Computed values

r2SCAN+rVV10 predicts that Ba2Sr2Pt (C2/m) has an energy above the hull (EAH) of 13 meV per atom, an E_coh of 3.32 eV per atom, a DOS(E_F) of 0.60 per eV per atom, a bare electronic specific heat coefficient γ of 7.10 mJ/(mol K²), a crystal density of 4.35 g/cm^3 and a ΔE_f with SOC of -0.397 eV per atom.